{"compound": "hexagonal AsF5", "space_group": "P6_3/mmc", "method": "r²SCAN+rVV10", "Pugh's ratio B/G": 2.70, "compressional wave velocity [km/s]": 2.64, "transverse sound velocity [km/s]": 1.31, "average sound velocity [km/s]": 1.47, "ΘD [K]": 183, "minimum lattice contribution to the thermal conductivity [W/m-K]": 0.51}
{"compound": "monoclinic NbVSe4", "space_group": "P2/m", "method": "r²SCAN+rVV10", "remark": "metallic, and in good metals electrons carry most of the heat", "Pugh's ratio B/G": 1.77, "compressional wave velocity [km/s]": 3.34, "transverse sound velocity [km/s]": 1.89, "average sound velocity [km/s]": 2.11, "ΘD [K]": 224, "minimum lattice contribution to the thermal conductivity [W/m-K]": 0.50}
{"compound": "Sr8NiMn2N8", "space_group": "C2/m", "method": "r²SCAN", "Pugh's ratio B/G": 1.88, "compressional wave velocity [km/s]": 4.95, "transverse sound velocity [km/s]": 2.76, "average sound velocity [km/s]": 3.08, "ΘD [K]": 345, "minimum lattice contribution to the thermal conductivity [W/m-K]": 0.83}
{"compound": "cubic Dy4RhIn", "space_group": "F-43m", "method": "r²SCAN", "remark": "metallic, and in good metals electrons carry most of the heat", "Pugh's ratio B/G": 1.98, "compressional wave velocity [km/s]": 3.49, "transverse sound velocity [km/s]": 1.92, "average sound velocity [km/s]": 2.14, "ΘD [K]": 214, "minimum lattice contribution to the thermal conductivity [W/m-K]": 0.46}
{"compound": "rhombohedral Co3Ga4", "space_group": "R-3m", "method": "r²SCAN", "remark": "metallic, and in good metals electrons carry most of the heat", "Pugh's ratio B/G": 1.86, "compressional wave velocity [km/s]": 5.39, "transverse sound velocity [km/s]": 3.02, "average sound velocity [km/s]": 3.36, "ΘD [K]": 427, "minimum lattice contribution to the thermal conductivity [W/m-K]": 1.2}
{"compound": "rhombohedral Al2P2Se6", "space_group": "R3", "method": "r²SCAN+rVV10", "Pugh's ratio B/G": 3.24, "compressional wave velocity [km/s]": 3.26, "transverse sound velocity [km/s]": 1.52, "average sound velocity [km/s]": 1.71, "ΘD [K]": 180, "minimum lattice contribution to the thermal conductivity [W/m-K]": 0.44}
{"compound": "GaAl2N3", "space_group": "Cm", "method": "r²SCAN", "Pugh's ratio B/G": 1.64, "compressional wave velocity [km/s]": 9.36, "transverse sound velocity [km/s]": 5.42, "average sound velocity [km/s]": 6.02, "ΘD [K]": 812, "minimum lattice contribution to the thermal conductivity [W/m-K]": 2.3}
{"compound": "RbSmSe2", "space_group": "R-3m", "method": "r²SCAN+rVV10", "Pugh's ratio B/G": 1.62, "compressional wave velocity [km/s]": 3.74, "transverse sound velocity [km/s]": 2.18, "average sound velocity [km/s]": 2.42, "ΘD [K]": 228, "minimum lattice contribution to the thermal conductivity [W/m-K]": 0.45}
{"compound": "rhombohedral Rb3AgS2", "space_group": "R-3c", "method": "r²SCAN+rVV10", "Pugh's ratio B/G": 2.88, "compressional wave velocity [km/s]": 3.00, "transverse sound velocity [km/s]": 1.46, "average sound velocity [km/s]": 1.64, "ΘD [K]": 149, "minimum lattice contribution to the thermal conductivity [W/m-K]": 0.31}
{"compound": "olivine-type Mg2SiSe4", "method": "r²SCAN", "Pugh's ratio B/G": 1.85, "compressional wave velocity [km/s]": 4.61, "transverse sound velocity [km/s]": 2.59, "average sound velocity [km/s]": 2.88, "ΘD [K]": 300, "minimum lattice contribution to the thermal conductivity [W/m-K]": 0.66}
{"compound": "Sr3In2Ge", "space_group": "Cmcm", "method": "r²SCAN", "remark": "metallic, and in good metals electrons carry most of the heat", "Pugh's ratio B/G": 1.43, "compressional wave velocity [km/s]": 3.71, "transverse sound velocity [km/s]": 2.23, "average sound velocity [km/s]": 2.47, "ΘD [K]": 227, "minimum lattice contribution to the thermal conductivity [W/m-K]": 0.44}
{"compound": "tetragonal Zr3Pd2Zn", "space_group": "P4mm", "method": "r²SCAN", "remark": "metallic, and in good metals electrons carry most of the heat", "Pugh's ratio B/G": 2.92, "compressional wave velocity [km/s]": 4.80, "transverse sound velocity [km/s]": 2.33, "average sound velocity [km/s]": 2.62, "ΘD [K]": 294, "minimum lattice contribution to the thermal conductivity [W/m-K]": 0.75}
{"compound": "hexagonal DyCo4B", "space_group": "P6/mmm", "method": "r²SCAN", "remark": "metallic, and in good metals electrons carry most of the heat", "Pugh's ratio B/G": 2.17, "compressional wave velocity [km/s]": 5.43, "transverse sound velocity [km/s]": 2.90, "average sound velocity [km/s]": 3.24, "ΘD [K]": 419, "minimum lattice contribution to the thermal conductivity [W/m-K]": 1.2}
{"compound": "tetragonal LaZr2Zn", "space_group": "P4mm", "method": "r²SCAN", "remark": "metallic, and in good metals electrons carry most of the heat", "Pugh's ratio B/G": 2.21, "compressional wave velocity [km/s]": 3.88, "transverse sound velocity [km/s]": 2.06, "average sound velocity [km/s]": 2.30, "ΘD [K]": 236, "minimum lattice contribution to the thermal conductivity [W/m-K]": 0.53}
{"compound": "ZnVAsO6", "space_group": "P-31c", "method": "r²SCAN", "Pugh's ratio B/G": 2.66, "compressional wave velocity [km/s]": 6.76, "transverse sound velocity [km/s]": 3.38, "average sound velocity [km/s]": 3.79, "ΘD [K]": 523, "minimum lattice contribution to the thermal conductivity [W/m-K]": 1.6}
{"compound": "orthorhombic Y2TiSnO7", "space_group": "Imma", "method": "r²SCAN", "Pugh's ratio B/G": 1.83, "compressional wave velocity [km/s]": 7.71, "transverse sound velocity [km/s]": 4.34, "average sound velocity [km/s]": 4.83, "ΘD [K]": 624, "minimum lattice contribution to the thermal conductivity [W/m-K]": 1.7}
{"compound": "AlTiV2O6", "space_group": "R3", "method": "r²SCAN+U", "Pugh's ratio B/G": 2.41, "compressional wave velocity [km/s]": 8.60, "transverse sound velocity [km/s]": 4.45, "average sound velocity [km/s]": 4.98, "ΘD [K]": 691, "minimum lattice contribution to the thermal conductivity [W/m-K]": 2.1}
{"compound": "Ca2MgBi2", "space_group": "P21/c", "method": "r²SCAN+rVV10", "Pugh's ratio B/G": 1.86, "compressional wave velocity [km/s]": 3.30, "transverse sound velocity [km/s]": 1.84, "average sound velocity [km/s]": 2.05, "ΘD [K]": 194, "minimum lattice contribution to the thermal conductivity [W/m-K]": 0.39}
{"compound": "cubic Ga3AlP4", "space_group": "P-43m", "method": "r²SCAN", "Pugh's ratio B/G": 1.58, "compressional wave velocity [km/s]": 6.66, "transverse sound velocity [km/s]": 3.91, "average sound velocity [km/s]": 4.33, "ΘD [K]": 472, "minimum lattice contribution to the thermal conductivity [W/m-K]": 1.1}
{"compound": "hexagonal Hf3Zr3PtBi2", "space_group": "P-62m", "method": "r²SCAN", "remark": "metallic, and in good metals electrons carry most of the heat", "Pugh's ratio B/G": 1.92, "compressional wave velocity [km/s]": 4.19, "transverse sound velocity [km/s]": 2.32, "average sound velocity [km/s]": 2.59, "ΘD [K]": 274, "minimum lattice contribution to the thermal conductivity [W/m-K]": 0.62}
{"compound": "PdSb2S4", "space_group": "P21/c", "method": "r²SCAN+rVV10", "Pugh's ratio B/G": 2.04, "compressional wave velocity [km/s]": 3.39, "transverse sound velocity [km/s]": 1.84, "average sound velocity [km/s]": 2.06, "ΘD [K]": 215, "minimum lattice contribution to the thermal conductivity [W/m-K]": 0.48}
{"compound": "rhombohedral CaCu5", "space_group": "R32", "method": "r²SCAN", "remark": "metallic, and in good metals electrons carry most of the heat", "Pugh's ratio B/G": 8.27, "compressional wave velocity [km/s]": 3.87, "transverse sound velocity [km/s]": 1.25, "average sound velocity [km/s]": 1.42, "ΘD [K]": 175, "minimum lattice contribution to the thermal conductivity [W/m-K]": 0.61}
{"compound": "Nb(S2)(P2S6)", "space_group": "Cmce", "method": "r²SCAN+rVV10", "Pugh's ratio B/G": 1.41, "compressional wave velocity [km/s]": 3.51, "transverse sound velocity [km/s]": 2.11, "average sound velocity [km/s]": 2.34, "ΘD [K]": 236, "minimum lattice contribution to the thermal conductivity [W/m-K]": 0.50}
{"compound": "CsRb4I5", "space_group": "R-3m", "method": "r²SCAN+rVV10", "Pugh's ratio B/G": 2.19, "compressional wave velocity [km/s]": 2.32, "transverse sound velocity [km/s]": 1.24, "average sound velocity [km/s]": 1.38, "ΘD [K]": 112, "minimum lattice contribution to the thermal conductivity [W/m-K]": 0.20}